Task: estimate the r²SCAN result for Al1 La3 Mn1 S7 (P6₃).
Answer: shear modulus 30.5 GPa, modulus of elasticity in tension 78.3 GPa, Poisson's ratio (μ) 0.29, theoretical density 4.34 g cm⁻³, hydrostatic bulk modulus 59.6 GPa and universal anisotropy index A^U 0.71

Q: What does r²SCAN give for Ba3 Cu2 Pd2 (C2/m)?
A: The shear modulus is 16.0 GPa, the modulus of elasticity in tension is 41.5 GPa, the Poisson's ratio (μ) is 0.30, the theoretical density is 6.29 g cm⁻³, the hydrostatic bulk modulus is 34.2 GPa and the universal anisotropy index A^U is 0.13.

Task: estimate the r²SCAN result for Cu2HfSe2S (C2/m).
Answer: shear modulus 26.0 GPa, modulus of elasticity in tension 67.7 GPa, Poisson's ratio (μ) 0.30, theoretical density 6.79 g cm⁻³, hydrostatic bulk modulus 52.5 GPa and universal anisotropy index A^U 0.77

Task: estimate the r²SCAN result for Ni4B3 (C2/c).
Answer: shear modulus 101 GPa and modulus of elasticity in tension 265 GPa

Q: What does r2SCAN+U give for Co2 F6 Fe1 (C2/m)?
A: The shear modulus is 30.6 GPa, the modulus of elasticity in tension is 83.3 GPa, the Poisson's ratio (μ) is 0.36, the theoretical density is 4.53 g cm⁻³, the hydrostatic bulk modulus is 95.3 GPa and the universal anisotropy index A^U is 0.86.

Task: estimate the r²SCAN result for S3 Sr1 (P4̄2₁m).
Answer: shear modulus 25.6 GPa, modulus of elasticity in tension 64.0 GPa, Poisson's ratio (μ) 0.25, theoretical density 3.38 g cm⁻³, hydrostatic bulk modulus 42.3 GPa and universal anisotropy index A^U 0.72

Task: estimate the r2SCAN+rVV10 result for Rb2 Se5 (P2₁2₁2₁).
Answer: shear modulus 8 GPa and modulus of elasticity in tension 22 GPa

Task: estimate the r²SCAN result for Ag2 La2 Zn15 (R3̄m).
Answer: shear modulus 44 GPa and modulus of elasticity in tension 114 GPa